Q: What does r²SCAN shifted to the HSE06 gap give for AgAsS in No. 62?
A: The calculated absorption threshold measured from the band-gap energy is 0.24 eV, the direct absorption coefficient at 589 nm is 14 per μm and the limiting efficiency of a 0.5-micrometre-thick solar cell based on the direct absorption spectrum is 16.2 %.

Task: estimate the r²SCAN shifted to the HSE06 gap result for lithium plutonium sulfide (LiPuS2) in No. 166.
Answer: calculated absorption threshold measured from the band-gap energy 0.79 eV, direct absorption edge (α = 10 μm⁻¹) 2.33 eV, direct absorption coefficient at 589 nm 0.38 per μm and limiting efficiency of a 0.5-micrometre-thick solar cell based on the direct absorption spectrum 11.3 %

Q: What does r²SCAN+rVV10 shifted to the HSE06 gap give for FrAuPo in No. 51?
A: The calculated absorption threshold measured from the band-gap energy is 0.41 eV, the direct absorption edge (α = 10 μm⁻¹) is 2.43 eV and the limiting efficiency of a 0.5-micrometre-thick solar cell based on the direct absorption spectrum is 18.2 %.

Q: What does r²SCAN+U shifted to the HSE06 gap give for NaCoRuCl6 in C2?
A: The calculated absorption threshold measured from the band-gap energy is 0.03 eV, the direct absorption edge (α = 10 μm⁻¹) is 2.54 eV, the direct absorption coefficient at 589 nm is 2.2 per μm and the limiting efficiency of a 0.5-micrometre-thick solar cell based on the direct absorption spectrum is 15.3 %.

Task: estimate the r²SCAN shifted to the HSE06 gap result for AcCrPoO6 in P-31c.
Answer: calculated absorption threshold measured from the band-gap energy 0.20 eV, direct absorption edge (α = 10 μm⁻¹) 2.32 eV, direct absorption coefficient at 589 nm 0.058 per μm and limiting efficiency of a 0.5-micrometre-thick solar cell based on the direct absorption spectrum 15.6 %

Q: What does r²SCAN+rVV10 shifted to the HSE06 gap give for cesium rubidium mercury bromide (CsRb2Hg2Br7) in No. 139?
A: The calculated absorption threshold measured from the band-gap energy is 1.12 eV, the direct absorption edge (α = 10 μm⁻¹) is 3.59 eV, the direct absorption coefficient at 589 nm is 7.3 per μm and the limiting efficiency of a 0.5-micrometre-thick solar cell based on the direct absorption spectrum is 7.3 %.

Task: estimate the r²SCAN+U+rVV10 shifted to the HSE06 gap result for Na2MnCl6 in R-3.
Answer: calculated absorption threshold measured from the band-gap energy 0.32 eV, direct absorption edge (α = 10 μm⁻¹) 2.42 eV, direct absorption coefficient at 589 nm 0.00 per μm and limiting efficiency of a 0.5-micrometre-thick solar cell based on the direct absorption spectrum 13.9 %

Task: estimate the r²SCAN+U shifted to the HSE06 gap result for Ba4Cr2WMoO12 in No. 166.
Answer: calculated absorption threshold measured from the band-gap energy 0.57 eV, direct absorption edge (α = 10 μm⁻¹) 2.27 eV, direct absorption coefficient at 589 nm 3.0 per μm and limiting efficiency of a 0.5-micrometre-thick solar cell based on the direct absorption spectrum 13.8 %

Task: estimate the r²SCAN+U shifted to the HSE06 gap result for ZnCo3Fe8O16 in P-4m2.
Answer: calculated absorption threshold measured from the band-gap energy 1.13 eV, direct absorption edge (α = 10 μm⁻¹) 3.35 eV, direct absorption coefficient at 589 nm 0.00 per μm and limiting efficiency of a 0.5-micrometre-thick solar cell based on the direct absorption spectrum 4.8 %

Task: estimate the r²SCAN shifted to the HSE06 gap result for barium magnesium germanide (Ba2Mg12Ge7) in No. 147.
Answer: calculated absorption threshold measured from the band-gap energy 0.29 eV, direct absorption edge (α = 10 μm⁻¹) 1.42 eV, direct absorption coefficient at 589 nm 54 per μm and limiting efficiency of a 0.5-micrometre-thick solar cell based on the direct absorption spectrum 8.5 %

Task: estimate the r²SCAN shifted to the HSE06 gap + spin-orbit coupling result for BiAl2S4 in P4/nnc.
Answer: calculated absorption threshold measured from the band-gap energy 0.07 eV, direct absorption edge (α = 10 μm⁻¹) 2.69 eV, direct absorption coefficient at 589 nm 0.00 per μm and limiting efficiency of a 0.5-micrometre-thick solar cell based on the direct absorption spectrum 12.3 %

Task: estimate the r²SCAN+rVV10 shifted to the HSE06 gap result for SbSI in No. 62.
Answer: calculated absorption threshold measured from the band-gap energy 0.22 eV, direct absorption edge (α = 10 μm⁻¹) 2.54 eV, direct absorption coefficient at 589 nm 0.00 per μm and limiting efficiency of a 0.5-micrometre-thick solar cell based on the direct absorption spectrum 14.4 %

Task: estimate the r²SCAN+rVV10 shifted to the HSE06 gap result for Ba2OTe in No. 129.
Answer: calculated absorption threshold measured from the band-gap energy 0.23 eV, direct absorption edge (α = 10 μm⁻¹) 3.61 eV, direct absorption coefficient at 589 nm 0.00 per μm and limiting efficiency of a 0.5-micrometre-thick solar cell based on the direct absorption spectrum 6.0 %

Q: What does r²SCAN+rVV10 shifted to the HSE06 gap give for BaAsSe2F in No. 2?
A: The calculated absorption threshold measured from the band-gap energy is 0.29 eV, the direct absorption edge (α = 10 μm⁻¹) is 2.76 eV, the direct absorption coefficient at 589 nm is 0.00 per μm and the limiting efficiency of a 0.5-micrometre-thick solar cell based on the direct absorption spectrum is 12.8 %.

Q: What does r²SCAN+U shifted to the HSE06 gap give for sodium iron molybdenum oxide (NaFe2Mo3O12) in No. 2?
A: The calculated absorption threshold measured from the band-gap energy is 0.01 eV, the direct absorption edge (α = 10 μm⁻¹) is 3.82 eV, the direct absorption coefficient at 589 nm is 0.00 per μm and the limiting efficiency of a 0.5-micrometre-thick solar cell based on the direct absorption spectrum is 14.4 %.

Q: What does r²SCAN+U shifted to the HSE06 gap give for yttrium iron iridium oxide (YFeIrO6) in No. 163?
A: The calculated absorption threshold measured from the band-gap energy is 0.33 eV, the direct absorption edge (α = 10 μm⁻¹) is 1.87 eV, the direct absorption coefficient at 589 nm is 37 per μm and the limiting efficiency of a 0.5-micrometre-thick solar cell based on the direct absorption spectrum is 22.4 %.

Q: What does r²SCAN+U+rVV10 shifted to the HSE06 gap give for Rb3VCl7 in P4/mbm?
A: The calculated absorption threshold measured from the band-gap energy is 0.31 eV, the direct absorption edge (α = 10 μm⁻¹) is 2.78 eV, the direct absorption coefficient at 589 nm is 0.15 per μm and the limiting efficiency of a 0.5-micrometre-thick solar cell based on the direct absorption spectrum is 14.9 %.

Task: estimate the r²SCAN+rVV10 shifted to the HSE06 gap result for C20H20Cl2N2O4 in No. 2.
Answer: calculated absorption threshold measured from the band-gap energy 0.60 eV, direct absorption edge (α = 10 μm⁻¹) 3.56 eV, direct absorption coefficient at 589 nm 0.00 per μm and limiting efficiency of a 0.5-micrometre-thick solar cell based on the direct absorption spectrum 2.8 %

Task: estimate the r²SCAN+U+rVV10 shifted to the HSE06 gap result for rubidium manganese chloride (Rb3MnCl6) in No. 14.
Answer: calculated absorption threshold measured from the band-gap energy 0.12 eV, direct absorption edge (α = 10 μm⁻¹) 3.26 eV, direct absorption coefficient at 589 nm 0.00 per μm and limiting efficiency of a 0.5-micrometre-thick solar cell based on the direct absorption spectrum 11.3 %

Q: What does r²SCAN shifted to the HSE06 gap give for lithium silver neptunium oxide (LiAgNpO5) in No. 15?
A: The calculated absorption threshold measured from the band-gap energy is 0.03 eV, the direct absorption edge (α = 10 μm⁻¹) is 1.77 eV and the limiting efficiency of a 0.5-micrometre-thick solar cell based on the direct absorption spectrum is 31.3 %.

Q: What does r²SCAN shifted to the HSE06 gap give for lithium calcium iridium oxide (Li3Ca2IrO6) in No. 12?
A: The calculated absorption threshold measured from the band-gap energy is 0.07 eV, the direct absorption edge (α = 10 μm⁻¹) is 1.84 eV, the direct absorption coefficient at 589 nm is 11 per μm and the limiting efficiency of a 0.5-micrometre-thick solar cell based on the direct absorption spectrum is 11.7 %.

Task: estimate the r²SCAN+rVV10 shifted to the HSE06 gap result for sodium manganese zirconium selenide (Na2MnZr2Se6) in No. 12.
Answer: calculated absorption threshold measured from the band-gap energy 0.19 eV, direct absorption edge (α = 10 μm⁻¹) 2.12 eV, direct absorption coefficient at 589 nm 8.7 per μm and limiting efficiency of a 0.5-micrometre-thick solar cell based on the direct absorption spectrum 24.1 %

Q: What does r²SCAN shifted to the HSE06 gap give for scandium beryllium arsenide (ScBe3As3) in No. 148?
A: The calculated absorption threshold measured from the band-gap energy is 0.72 eV, the direct absorption edge (α = 10 μm⁻¹) is 1.81 eV, the direct absorption coefficient at 589 nm is 19 per μm and the limiting efficiency of a 0.5-micrometre-thick solar cell based on the direct absorption spectrum is 8.3 %.

Q: What does r²SCAN+rVV10 shifted to the HSE06 gap give for thallium silver ruthenium chloride (TlAg2RuCl6) in No. 148?
A: The calculated absorption threshold measured from the band-gap energy is 0.11 eV, the direct absorption edge (α = 10 μm⁻¹) is 2.63 eV, the direct absorption coefficient at 589 nm is 8.0 per μm and the limiting efficiency of a 0.5-micrometre-thick solar cell based on the direct absorption spectrum is 21.6 %.

Task: estimate the r²SCAN shifted to the HSE06 gap result for lithium cerium selenide (Li8CeSe6) in No. 148.
Answer: calculated absorption threshold measured from the band-gap energy 0.35 eV, direct absorption edge (α = 10 μm⁻¹) 2.53 eV, direct absorption coefficient at 589 nm 0.00 per μm and limiting efficiency of a 0.5-micrometre-thick solar cell based on the direct absorption spectrum 12.9 %

Q: What does r²SCAN shifted to the HSE06 gap give for cerium plutonium oxide (CePu2O6) in No. 164?
A: The calculated absorption threshold measured from the band-gap energy is 0.39 eV, the direct absorption edge (α = 10 μm⁻¹) is 2.65 eV, the direct absorption coefficient at 589 nm is 0.00 per μm and the limiting efficiency of a 0.5-micrometre-thick solar cell based on the direct absorption spectrum is 9.8 %.

Task: estimate the r²SCAN+rVV10 shifted to the HSE06 gap result for yttrium gold telluride (YAuTe2) in No. 46.
Answer: calculated absorption threshold measured from the band-gap energy 0.41 eV, direct absorption edge (α = 10 μm⁻¹) 1.10 eV, direct absorption coefficient at 589 nm 46 per μm and limiting efficiency of a 0.5-micrometre-thick solar cell based on the direct absorption spectrum 10.9 %

Q: What does r²SCAN shifted to the HSE06 gap give for Ca4SiP4 in No. 137?
A: The calculated absorption threshold measured from the band-gap energy is 0.61 eV, the direct absorption edge (α = 10 μm⁻¹) is 2.36 eV, the direct absorption coefficient at 589 nm is 4.4 per μm and the limiting efficiency of a 0.5-micrometre-thick solar cell based on the direct absorption spectrum is 20.2 %.

Q: What does r²SCAN+rVV10 shifted to the HSE06 gap give for Na3Dy2BiTe6 in C2/m (remark: 4f levels left out)?
A: The calculated absorption threshold measured from the band-gap energy is 0.29 eV, the direct absorption edge (α = 10 μm⁻¹) is 2.88 eV, the direct absorption coefficient at 589 nm is 0.00 per μm and the limiting efficiency of a 0.5-micrometre-thick solar cell based on the direct absorption spectrum is 6.4 %.

Q: What does r²SCAN shifted to the HSE06 gap + spin-orbit coupling give for Cs2UO2Se2 in C2/m?
A: The calculated absorption threshold measured from the band-gap energy is 0.16 eV, the direct absorption edge (α = 10 μm⁻¹) is 2.39 eV, the direct absorption coefficient at 589 nm is 0.56 per μm and the limiting efficiency of a 0.5-micrometre-thick solar cell based on the direct absorption spectrum is 18.8 %.

Task: estimate the r²SCAN+rVV10 shifted to the HSE06 gap result for Rb2NpSbTe4 in No. 10.
Answer: calculated absorption threshold measured from the band-gap energy 0.38 eV, direct absorption edge (α = 10 μm⁻¹) 2.47 eV, direct absorption coefficient at 589 nm 1.6 per μm and limiting efficiency of a 0.5-micrometre-thick solar cell based on the direct absorption spectrum 18.8 %

Task: estimate the r²SCAN shifted to the HSE06 gap result for RuNb3(PO4)6 in R3.
Answer: calculated absorption threshold measured from the band-gap energy 0.03 eV, direct absorption edge (α = 10 μm⁻¹) 2.78 eV, direct absorption coefficient at 589 nm 0.00 per μm and limiting efficiency of a 0.5-micrometre-thick solar cell based on the direct absorption spectrum 15.9 %